| Formula | Symmetry | Case | Functional | Result |
|---|---|---|---|---|
| Y₂Cu₃Ga₆ | P-62m | - | r2SCAN | perceptual lightness L* 77; CIE a* 1; b* value -1; chroma C* 1 |
| CaP | P-62m | holes | HSE06 + spin-orbit coupling | Seebeck coefficient at 900 K and a carrier concentration of 1e+18 cm⁻³ 523 μV K⁻¹; Seebeck coefficient at 900 K and a carrier concentration of 1e+19 cm⁻³ 415 μV K⁻¹; Seebeck coefficient at 900 K and a carrier concentration of 1e+20 cm⁻³ 226 μV K⁻¹; Seebeck coefficient at 900 K and a carrier concentration of 1e+21 cm⁻³ 79 μV K⁻¹ |
| NaZnI3 | C2/m | - | rev-vdW-DF2 | strong-absorption onset (α = 10 μm⁻¹) 2.963 eV; reflectance (589 nm) 17.01 %; refractive index at 589 nm 2.404; optical constant k at λ = 589 nm 0.000; refractive index at 193 nm 2.029; optical constant k at λ = 193 nm 1.750 |
| Mg₃Ge₂CN₆ | C2/m | - | LDA | conduction-band effective mass 0.47 mₑ |
| Ag(001) coating on VN(001) | - | - | r2SCAN+rVV10 | ideal work of separation (W_sep) 1.34 J m⁻²; work of adhesion (capped at twice the metal surface energy) 1.34 J m⁻²; contact angle (CA) 88.1 deg; equilibrium interfacial distance d_0 2.40 Å |
| CaMo₅O₈ | P2₁/c | - | r2SCAN | formation energy per atom -2.1 eV atom⁻¹ |
| Ag₂CdS₂ | P2₁/c | - | PBEsol | theoretical density 6.606 g/cm³; average nearest-neighbor distance ⟨d_NN⟩ 2.420 Å; lattice parameter along the a axis 4.075 Å; average distance from the Cd site to its 2 nearest neighbors 2.449 Å |
| LaMg2Pd2Sn2 | R-3m | - | r2SCAN | wavelength of the reflectance dip 650 nm; reflectivity at the dip wavelength 36 % |
| C₁₆H₁₆ | P-4n2 | - | HSE06 | computed minimum direct band gap 4.22 eV; computed E_g (with SOC) 4.20 eV |
| C13H13N3O2S | P-1 | - | r2SCAN + spin-orbit coupling | spin-orbit-induced spin splitting in the valence band 0.00 meV; valence-band spin-splitting coefficient α 0.00 eV Å; conduction band spin-splitting energy 0.00 meV; SOC-induced spin-splitting parameter α (conduction band) 0.00 eV Å |
| ordered Mg₀.₅Cd₀.₅Zn₂Rh₄Si | I4/mmm | - | SevenNet-l3i5 (machine-learned potential) | frequency of the lowest Γ-point optical mode (negative values denote imaginary frequencies) 52.99 1/cm |
| Li3Cr2TiSe6 | C2/m | - | r2SCAN | nearest-neighbour Cr–Se distance 2.56 Å; nearest-neighbour Ti–Se distance 2.61 Å; nearest-neighbour Li–Se distance 2.69 Å |